Computed values

dibarium silicate in P21/m by r²SCAN → conventional cell volume (14 atoms) 247.4 Å³
BeGa2O4 in P21/m by PBE → unit-cell volume 162.9 Å³, number of atoms in the cell 14, volume per atom 11.63 Å³